Computed values

Compound  Symmetry  Case  Functional  Result
Sr3RhC3P2N  Pm  -  DFT (r2SCAN)  average volume per atom 21.6 Å^3/atom
Co3Rh5  P4/mmm  -  DFT-PBEsol  average volume per atom 12.4 Å^3/atom
C10H10Cl6IN2P  C2/m  -  HSE06+D3(BJ)  computed smallest valence-to-conduction band gap at the same k-point 3.456 eV
CuV2Se4  Fd-3m  j: 0.4, double counting: fixed, bands: r2scan, kelvin: 600  r2SCAN+DMFT at 600 K with J = 0.4 eV and a fixed double counting  spectral weight on magnetic ions normalised to the total at the poorer edge of the DMFT energy gap, assigned 0 if there is no gap or a broad band sets it 0.00 %
F-43m GaP (100)/Fm-3m MnSe (100)  -  -  r2SCAN+rVV10  work of separation 1.10 J/m²; minimum distance across the interface d_min 2.62 Å; interface dipole (ID) 0.42 eV
GeSe2  Ibam  -  r2SCAN+rVV10  m_e* 0.49 m₀
Co3Ga5  P-4n2  -  DFT (r2SCAN)  shortest Co–Ga distance 2.32 Å
MgInAlS4  Imma  -  hybrid DFT (HSE06)  computed energy band gap 2.07 eV